First-principles data

Calculations on Ge 3d core electrons in cubic CrGe (chromium monogermanide) (space group No. 198) (reference: germanium, in space group 227) with r²SCAN yield a core-level binding energy referenced to the Fermi level of 28.83 eV, a core-level shift of -0.53 eV, a core-level shift excluding final-state screening of -0.16 eV and a final-state screening contribution to the chemical shift of -0.38 eV.

Calculations on electrons in MoNiP8 (space group P-31c) with r²SCAN with spin–orbit coupling (remark: The undoped crystal's own electrons and holes change the coefficient by 10 μV/K or more up to 10²⁰ per cm³ at 300 K, up to 10²¹ at 600 K and up to 10²¹ at 900 K, and the second set's often at heavier doping and lower temperature too. Those values, of which some even have their sign reversed, hang on the overlap, and on giving electrons and holes the same relaxation time. r2SCAN can close a real gap. HSE06 gives these bands no gap) yield an absolute Seebeck coefficient S(T = 900 K) at doping level N = 1e+18 cm⁻³ of 15 μV/K, an absolute Seebeck coefficient S(T = 900 K) at doping level N = 1e+19 cm⁻³ of 14 μV/K, an absolute Seebeck coefficient S(T = 900 K) at doping level N = 1e+20 cm⁻³ of 9 μV/K and an absolute Seebeck coefficient S(T = 900 K) at doping level N = 1e+21 cm⁻³ of -30 μV/K.

With r²SCAN, we obtain for tetragonal Pd7InSb2As2 (space group No. 139) a reflectance at 450 nm of 62 %, a reflectance at 550 nm of 66 %, a reflectance at 633 nm of 68 % and a reflectance at 650 nm of 69 %.

With HSE06+D3, we obtain for trigonal Li2H6PtO6 (space group No. 147) (-0.75% biaxial strain in the (0001) plane) a minimum optical phonon frequency ω_min at the Γ point (imaginary modes negative) of 161.0 cm^-1.

Calculations on monoclinic sodium actinium neptunium telluride Na3AcNp2Te6 (space group No. 12) with r²SCAN+rVV10 yield a conduction-band density-of-states effective mass of 0.66 m_e, a CB effective density of states at 300 K of 1.3e+19 cm^-3, an energy distance to the next-lowest conduction band with the same spin orientation of 0.21 eV, an absolute energy difference between the majority- and minority-spin conduction band edges of 0.35 eV, a hole effective mass of 0.83 m_e and a mdh* of 0.54 m_e.

With r²SCAN, we obtain for orthorhombic CaTe2O5 (space group No. 60) a √⟨u_a²⟩ of Ca at 298 K of 0.110 Å, an rms displacement of Ca along the b axis at 298 K of 0.097 Å, a root mean square atomic displacement (Ca, ∥ c, 298 K) of 0.097 Å, a √⟨u_a²⟩ of Te at 298 K of 0.096 Å, an rms displacement of Te along the b axis at 298 K of 0.102 Å and a root mean square atomic displacement (Te, ∥ c, 298 K) of 0.125 Å.

With HSE, we obtain for tetragonal intermetallic NbRu4Al3 (space group No. 123) (remark: without LO-TO splitting) a highest Γ-point phonon frequency of 378 cm^-1.

With r²SCAN+DMFT at 600 K with no U on the anions, paramagnetic, from the conductivity under 0.5 eV, we obtain for rhombohedral barium lanthanum titanium oxide Ba3LaTi4O12 (space group No. 155) a plasma energy from the DMFT conductivity integrated up to 0.5 eV of 2.17 eV.

With HSE, we obtain for the monoclinic yttrium nickel aluminum oxide Y2NiAlO6 (001) surface (space group No. 14) (terminated by a half layer of O over Y2O2, from the bulk band edges) a surface ionization energy of 6.95 eV.

With PET-MAD-S 1.6 (machine-learned potential), we obtain for the cubic magnesium ruthenium hydride Mg2RuH6 (111) surface (space group No. 225) (15.2 Å film) a specific surface energy of 0.57 J/m².

Calculations on monoclinic intermetallic InGa3Al (space group No. 12) with r²SCAN yield an Al quadrupolar coupling constant CQ (absolute value) of 4.06 MHz and a maximum aluminum nuclear quadrupole resonance (NQR) frequency of 1.20 MHz.

With r²SCAN, we obtain for Y3RhIr2 (space group P4/mmm) an ε″ (interband, 0.5 eV) of 118, an ε″ (interband, 0.75 eV) of 69, an ε″ (interband, 1 eV) of 41, an ε″ (interband, 1.25 eV) of 27, an ε″ (interband, 1.5 eV) of 18 and an ε″ (interband, 2 eV) of 9.4.

With r²SCAN, we obtain for monoclinic intermetallic La4Pd5Pt2 (space group No. 10) a DOS at EF with SOC of 0.51 per eV per atom.

Calculations on rhombohedral indium aluminum antimonide InAlSb2 (space group No. 160) with r²SCAN yield an ordinary index of refraction no (E ⊥ c) of 3.462 and a refractive index for polarisation parallel to the c-axis of 3.474.

Calculations on tetragonal intermetallic Sc2Mg2IrIn6 (space group No. 123) with r²SCAN yield a 3d-projected local density of states at the Fermi level per eV per scandium atom of 0.73, a 5d-projected local density of states at the Fermi level per eV per iridium atom of 0.34, a 5s-projected local density of states at the Fermi level per eV per indium atom of 0.040 and a 5p-projected local density of states at the Fermi level per eV per indium atom of 0.22.

Calculations on CoPdAgIn (space group Pmmm) (+4.5% shear strain between [001] and [010]) with HSE yield a magnetic moment of 0.49 Bohr magnetons per atom.

With r²SCAN+rVV10, we obtain for rhombohedral BaYbPBr (space group No. 160) a DOS at EF of 0.79 per eV per atom.

With r²SCAN, we obtain for orthorhombic lanthanum cobalt hafnium nitride LaCoHf2N4 (space group No. 63) a shear modulus G of 116 GPa, a Young's modulus of elasticity of 294 GPa, a Poisson ratio (ν) of 0.26, a D_calc of 10.1 g/cm3, a bulk modulus of 208 GPa and a universal elastic anisotropy index of 0.11.

With r²SCAN+U, we obtain for trigonal thallium zinc chromium fluoride TlZnCrF6 (space group No. 149) a paramagnetic Curie–Weiss temperature of -0.77 K.

Calculations on tetragonal lanthanum iridium zinc antimonide La2Ir3ZnSb4 (space group No. 115) with r²SCAN yield a colour parameter L* of 71, a CIELAB a* (+ red, − green) of 4, a CIELAB b* (+ yellow, − blue) of -2 and a C* value in CIELAB color space of 4.

Calculations on CsKCd2As2 (space group P-3m1) with GGA-PBEsol yield a minimum optical phonon frequency ω_min at the Γ point (imaginary modes negative) of 38.88 cm^-1.

With r²SCAN, we obtain for monoclinic Mo2SbSe2 (space group No. 11) an interband ε2 averaged over 800–2500 nm of 11.

Calculations on DySF (space group P4/nmm) with HSE (remark: 4f levels left out) yield a calculated direct band gap of 2.16 eV.

Calculations on monoclinic RbFeP2O7 (rubidium iron diphosphate) (space group No. 14) with r²SCAN+U yield a stiffness coefficient c11 of 90.0 GPa, a stiffness coefficient c12 of 33.6 GPa, a stiffness coefficient c13 of 34.6 GPa, a stiffness coefficient c22 of 116 GPa, a stiffness coefficient c23 of 36.8 GPa and a stiffness coefficient c33 of 135 GPa.